compound & symmetry & system & functional & remark & result \\
\hline
tetragonal ErCo2B2 & I4/mmm & - & DFT (r2SCAN) & - & real permittivity ε′ at 633 nm 1.9; imaginary permittivity ε″ at 633 nm 17 \\
triclinic ordered K1.25Na0.75MoO4 & P1 & oxygen vacancy, 1a position with (x, y, z) = (0.76, 0.05, 0.67) & r2SCAN with HSE06 band edges & further charges may be stable & ZPL (h⁺ capture at q = 0) 3.77 eV; d_FC (hole capture, initial charge state 0) 1.59 eV; luminescence band maximum for radiative capture of a hole by the defect with charge 0 2.18 eV; emission linewidth at 300 K for hole capture by the 0 charge state 0.72 eV \\
rosiaite-type lead metaantimonate (0001) surface & - & - & DFT (r2SCAN) & - & surface energy 0.42 J/m2 \\
defect chalcopyrite CdIn2Te4 & I-4 & - & r2SCAN and r2SCAN+rVV10 & - & static dielectric constant κ 11.5 \\
melt-quenched amorphous (HfO2)0.469(ZrO2)0.296(Ta2O5)0.13(Nb2O5)0.105 & - & - & r2SCAN+rVV10 & a learned potential made the glass & mass density ρ_m 7.34 g/cm^3 \\
rhombohedral PdCoO2(0001) with a trigonal PtSe2(0001) overlayer & - & - & r2SCAN+rVV10 & - & work of separation per unit area 2.57 J/m2; shortest interatomic distance across the interface 2.32 Å; contact potential difference 0.42 eV \\
orthorhombic NiSi(011) with a tetragonal Co2B(101) overlayer & - & - & r2SCAN+rVV10 & - & work of separation per unit area 4.46 J/m2; shortest interatomic distance across the interface 2.11 Å; contact potential difference -0.327 eV \\
orthorhombic Pd8Zn3As2 & Cmmm & - & DFT (r2SCAN) & - & density of states at the Fermi level 0.24 per eV per atom \\